Calculated properties

Task: estimate the r²SCAN result for ordered Ta₀.₅Nb₀.₅W (Pmmm).
Answer: density of states N(E) averaged over approximately E_F ± 0.2 eV 0.720 states/eV per atom and mean Fermi speed 6.574 10⁵ m/s

Q: What does GGA-PBEsol give for CoAgCuAl₅ (P3m1)?
A: The density of states N(E) averaged over approximately E_F ± 0.2 eV is 0.315 states/eV per atom.

Q: What does OFR2 give for RbCO3 (R-3c) (-1.2% biaxial strain in the (11-20) plane) (remark: doubtful: the average over energy may be far from the value at the Fermi level itself, and can even change the other way)?
A: The density of states N(E) averaged over approximately E_F ± 0.2 eV is 1.102 states/eV per atom.

Task: estimate the GGA-PBEsol result for a (110) thin film of ZrAu₂ (about 10 Å thick).
Answer: density of states N(E) averaged over approximately E_F ± 0.2 eV 0.483 states/eV per atom

Task: estimate the GGA-PBEsol result for Au₅Ag (P4/mmm) (remark: doubtful).
Answer: density of states N(E) averaged over approximately E_F ± 0.2 eV 0.253 states/eV per atom

Q: What does optB88-vdW give for zinc diphosphide (ZnP₂) (P6₃/mmc) (on the lattice of HgP2)?
A: The density of states N(E) averaged over approximately E_F ± 0.2 eV is 0.022 states/eV per atom.

Task: estimate the MS1 result for ScPdGa5 (P4/mmm).
Answer: density of states N(E) averaged over approximately E_F ± 0.2 eV 0.327 states/eV per atom

Task: estimate the r²SCAN result for the (110) facet of CoPdNi₂ (P4/mmm) (5.4 Å film).
Answer: density of states N(E) averaged over approximately E_F ± 0.2 eV 1.049 states/eV per atom, spin polarisation in the vicinity of the Fermi level -74.88 % and largest atomic spin magnetic moment 2.163 μ_B

Experimentally, NbC (Fm-3m) has a shear modulus of 182 GPa, a Young's modulus of 580 GPa, a C11 of 620 GPa (rock salt, single crystal) and a C12 of 200 GPa (rock salt, single crystal).
Q: What does GGA-PBEsol give for rock-salt niobium monocarbide (Fm3̄m)?
A: The density of states N(E) averaged over approximately E_F ± 0.2 eV is 0.359 states/eV per atom, the mean Fermi speed is 8.190 10⁵ m/s, the G_VRH is 212.9 GPa, the E_Hill is 523.3 GPa, the c11 is 716.8 GPa and the c12 is 124.2 GPa.

Q: What does r²SCAN give for FeCo₂Pb (Fm3̄m) (on the lattice of FeCo2Ga)?
A: The density of states N(E) averaged over approximately E_F ± 0.2 eV is 0.677 states/eV per atom, the mean Fermi speed is 3.067 10⁵ m/s, the spin polarisation in the vicinity of the Fermi level is -61.02 %, the G_VRH is 107.6 GPa, the E_Hill is 294.8 GPa and the c11 is 451.9 GPa.

Task: estimate the rVV10 result for hexagonal Sb₂Te.
Answer: density of states N(E) averaged over approximately E_F ± 0.2 eV 0.060 states/eV per atom

Task: estimate the GGA-PBEsol result for the (100) facet of Ag₂Zn₂Sn (P4/mbm) (11.8 Å film) (remark: doubtful).
Answer: density of states N(E) averaged over approximately E_F ± 0.2 eV 0.298 states/eV per atom

Q: What does HSE06 give for Y₄VP₂Se (P2/m)?
A: The density of states N(E) averaged over approximately E_F ± 0.2 eV is 0.349 states/eV per atom, the spin polarisation in the vicinity of the Fermi level is 14.25 % and the largest atomic spin magnetic moment is 3.419 μ_B.

Task: estimate the MS-B86bl result for the (110) facet of Y₆AsN₂S₂ (C2/m) (15.9 Å film).
Answer: density of states N(E) averaged over approximately E_F ± 0.2 eV 0.417 states/eV per atom

Q: What does HSE06 give for Ru3Pt2Ni (P4/mmm) (+0.75% biaxial strain in the (100) plane)?
A: The density of states N(E) averaged over approximately E_F ± 0.2 eV is 0.894 states/eV per atom, the total energy per atom referenced to zero strain is 2.487 meV per atom and the mean in-plane normal stress in the tension-positive convention is 3.775 GPa.

Q: What does GGA-PBEsol give for MnCo2AgN (P4/mmm)?
A: The density of states N(E) averaged over approximately E_F ± 0.2 eV is 0.956 states/eV per atom, the spin polarisation in the vicinity of the Fermi level is -18.48 %, the G_VRH is 81.57 GPa, the E_Hill is 213.7 GPa, the c11 is 336.1 GPa and the c12 is 167.6 GPa.